First-principles data

| Compound | Space group | Case | Method | Remark | Result | expt. |
|---|---|---|---|---|---|---|
| Cs3MnCl6 | I4/mmm | - | r²SCAN+U+rVV10 | - | electron mass (in the ab plane) 1.5 m_e; electron mass (along c) 47 m_e | - |
| Ba-Pd-Ag compound BaPd₄Ag₈ | I4/mmm | - | r²SCAN | metallic, and in good metals electrons carry most of the heat | bulk over shear modulus 3.22; longitudinal sound speed 3.73 km/s; transverse sound speed 1.75 km/s; mean sound speed 1.97 km/s; Debye temperature 221 K; minimum lattice thermal conductivity 0.57 W/(m K) | - |
| Sr2MgSn6 | P-3m1 | - | r²SCAN | - | field gradient Vzz (Sr) -1.00 ×10²¹ V/m²; field gradient's asymmetry (Sr) 0.00; quadrupole coupling size (Sr) 7.38 MHz; highest NQR line (Sr) 1.23 MHz; field gradient Vzz (Mg) -0.80 ×10²¹ V/m²; field gradient's asymmetry (Mg) 0.00 | - |
| Cd-In compound CdIn₅ | P4/mmm | - | HSE06 | - | lowest optical phonon at the zone centre (negative if imaginary) 25.85 cm⁻¹ | - |
| copper indium titanium selenide CuInTi₄Se₈ | R3m | - | r²SCAN | - | volume 22 Å³/atom | - |
| lanthanum nickel platinum silicide La₂NiPt₃Si₄ | P4̄m2 | - | PBEsol + SOC | - | highest phonon energy 43 meV | - |
| Au2 Se4 Si1 Zn1 | Pmn2₁ | uniaxially strained by -2% along [001] | GGA-PBEsol | - | mean electron mass 0.22 m_e | - |
| yttrium iridium telluride Y₇Ir₂Te₂ | Imm2 | biaxial ε_∥ = +1%, (010) plane | r²SCAN | - | lattice constant a 4.006 Å; lattice constant b 15.60 Å; lattice constant c 9.622 Å; density 6.968 g/cm³; mean distance to the nearest neighbour 2.959 Å; shortest distance from Ir to its first shell of neighbours 2.866 Å | - |
| scandium zinc carbide Sc₃ZnC | Imma | - | r²SCAN | - | interband ε2 (3 eV) 14; interband ε2 (5 eV) 9.3 | - |
| cesium gold magnesium telluride CsAuMgTe₂ | Cmme | biaxial ε_∥ = +3%, (010) plane | RS-DDH | - | theoretical band gap 3.2 eV | - |
| yttrium iridium boride Y₃IrB₇ | Cmcm | - | r²SCAN | - | resistivity times mean free path along worst axis 38.7 ×10⁻¹⁶ Ω m² | - |
| Fe-Ni-Rh compound Fe₂Ni₃Rh | Cmmm | - | r²SCAN | - | bulk modulus 205 GPa | - |
| Fe11InO16 | Cmcm | - | r²SCAN+U | - | energy above hull 12 meV/atom; density 5.31 g/cm³ | - |
| Cl6 Mg3 S4 Se4 W4 | P3̄ | V_Cl defect | the study of a defect in HSE06 (with r²SCAN+rVV10's lattice and size correction) | - | defect's acceptor level by HSE06, above the valence-band top 1.54 eV; distance of the anion vacancy's deepest level from a band edge, by HSE06 0.64 eV; defect's donor level by HSE06, below the conduction-band bottom 0.64 eV | - |
| Ba1 Ca1 Ge4 S10 | P1 | - | SevenNet-l3i5 (machine-learned potential) | - | shear modulus (Hill average) 15.40 GPa; Young's modulus (Hill average) 39.27 GPa; Poisson's ratio (Hill average) 0.275; longitudinal speed of sound in a polycrystal 3.822 km/s; transverse speed of sound in a polycrystal 2.130 km/s; elastic Debye temperature 244.4 K | - |
| chromium ruthenium carbide Cr₂RuC | R3m | - | r²SCAN | - | interband ε2 (3 eV) 22; interband ε2 (5 eV) 9.9 | - |
| yttrium scandium indium selenide YSc₂In₃Se₆ | C2/m | F_Se defect, 4i site at (0.28, 0, 0.8), under the growth conditions most favorable for the defect | r²SCAN+rVV10 with HSE06 band edges | - | formation energy with Fermi level at valence band top (charge +1) 1.26 eV; formation energy with Fermi level at valence band top (charge 0) 1.98 eV | - |
| Ca2MgCu4 | I4/mcm | - | r²SCAN | - | mean Bader basin volume (Ca) 15.7 Å³; mean Bader basin volume (Mg) 10.4 Å³; mean Bader basin volume (Cu) 25.4 Å³ | - |
| LiBaBi | P4/nmm | neutral Bi vacancy, 24-atom cell, from the pure elements | r²SCAN+rVV10 | - | defect formation energy 3.8 eV | - |
| MgSiF6·6H2O | P21/c | - | r²SCAN+rVV10 | - | electrons per atom (filled shells, F 2p) 5.6; band centre from the valence band top (filled shells, F 2p) -2.97 eV | - |
| magnetite (iron(II,III) oxide) | Fd3̄m | uniaxial [001] strain of +3%, laterally clamped | r²SCAN+rVV10 | - | net moment 2.0 μB/atom | unstrained Fe3O4 (inverse spinel, Fd-3m): saturation moment per atom 0.57 μB (0 K, rounded value) |
| C7H5N | Pc | - | r²SCAN+D3(BJ) | - | energy of formation 0.1 eV/atom | - |
| bismuth gold oxide BiAuO₂ | P2₁/m | - | r²SCAN | - | electronic permittivity by r2SCAN 6.70 | - |
| cesium silver cobalt chloride CsAgCoCl₄ | P2₁/m | - | r²SCAN+U+rVV10 shifted to the HSE06 gap | - | onset of direct absorption at 1 per μm 4.13 eV; theoretical onset above band gap 0.07 eV; onset of direct absorption at 10 per μm 4.43 eV; direct absorption at 589 nm 0.00 per μm; efficiency of an ideal solar cell 0.5 μm thick by direct absorption 0.0 % | - |